{"compound": "GaP with 35% GaAs, doped with 10^16 cm⁻³ Cd, grown at 850 °C with anion share 0.45", "method": "r2SCAN", "decimal logarithm of the hole number density per cubic centimetre": 16.00, "acceptor level above the valence band maximum [eV]": 0.0462, "supersaturation expressed as a chemical potential difference [eV]": -0.976}
{"compound": "Ga₂TlKRb", "space_group": "I4/mmm, tetragonal", "method": "r2SCAN meta-GGA", "crystallographic density D_x [g/cm3]": 4.98, "decomposition energy ΔE_d (compound minus competing phases) [meV/atom]": 17, "cohesive energy [eV/atom]": 2.07}
{"compound": "monoclinic NbYO₄", "method": "r2SCAN meta-GGA", "crystallographic density D_x [g/cm3]": 5.53, "decomposition energy ΔE_d (compound minus competing phases) [meV/atom]": -113, "cohesive energy [eV/atom]": 7.12, "expt.": "density 5.52 g/cm³"}
{"compound": "AlSbO4", "space_group": "R32", "method": "r2SCAN+rVV10", "remark": "or more", "largest principal effective mass of holes [m_e]": 50}